DFT results

Within r2SCAN, Al2RuCa [No. 123] (in the CaRuGa2 lattice) is found to have a resistivity times mean free path, ρλ (in the basal plane) of 15.88 10⁻¹⁶ Ω m² and a resistivity times mean free path, ρλ (along c) of 21.24 10⁻¹⁶ Ω m². NbTiC [No. 160] was studied in SOGGA, where its resistivity times mean free path, ρλ (in the basal plane) equals 11.31 10⁻¹⁶ Ω m² and its resistivity times mean free path, ρλ (along c) equals 8.235 10⁻¹⁶ Ω m². Mg2Ti [No. 191] was studied in r2SCAN (remark: doubtful: a missing or small moment may come from starting with too little spin, or none), where its resistivity times mean free path, ρλ (in the basal plane) equals 13.69 10⁻¹⁶ Ω m² and its resistivity times mean free path, ρλ (along c) equals 6.314 10⁻¹⁶ Ω m². Within r2SCAN, indium metal (In) [No. 139] is found to have a resistivity times mean free path, ρλ (in the basal plane) of 7.484 10⁻¹⁶ Ω m² and a resistivity times mean free path, ρλ (along c) of 7.144 10⁻¹⁶ Ω m². Al2Sc [No. 191] was studied in r2SCAN, where its resistivity times mean free path, ρλ (in the basal plane) equals 22.10 10⁻¹⁶ Ω m² and its resistivity times mean free path, ρλ (along c) equals 10.20 10⁻¹⁶ Ω m². Within PBEsol, Ru3NbTaZr [No. 99] is found to have a resistivity times mean free path, ρλ (in the basal plane) of 10.28 10⁻¹⁶ Ω m², a resistivity times mean free path, ρλ (along c) of 7.907 10⁻¹⁶ Ω m², a Poisson's ratio (Hill average) of 0.356, a longitudinal speed of sound in a polycrystal of 5.255 km/s, a transverse speed of sound in a polycrystal of 2.482 km/s and an elastic Debye temperature of 330.2 K. Within PBEsol, TaScC2 [No. 166] is found to have a resistivity times mean free path, ρλ (in the basal plane) of 23.79 10⁻¹⁶ Ω m², a resistivity times mean free path, ρλ (along c) of 25.39 10⁻¹⁶ Ω m², a Poisson's ratio (Hill average) of 0.203, a longitudinal speed of sound in a polycrystal of 7.361 km/s, a transverse speed of sound in a polycrystal of 4.492 km/s and an elastic Debye temperature of 655.6 K. NiSrSi [No. 129] was studied in PBEsol, where its resistivity times mean free path, ρλ (in the basal plane) equals 12.29 10⁻¹⁶ Ω m², its resistivity times mean free path, ρλ (along c) equals 22.05 10⁻¹⁶ Ω m², its Poisson's ratio (Hill average) equals 0.202, its longitudinal speed of sound in a polycrystal equals 3.717 km/s, its transverse speed of sound in a polycrystal equals 2.272 km/s and its elastic Debye temperature equals 264.8 K. Within r2SCAN, CuCdZr [No. 187] is found to have a resistivity times mean free path, ρλ (in the basal plane) of 30.19 10⁻¹⁶ Ω m² and a resistivity times mean free path, ρλ (along c) of 5.898 10⁻¹⁶ Ω m². Within PBEsol, RhGa2In [I-4m2] is found to have a resistivity times mean free path, ρλ (in the basal plane) of 9.252 10⁻¹⁶ Ω m² and a resistivity times mean free path, ρλ (along c) of 13.47 10⁻¹⁶ Ω m².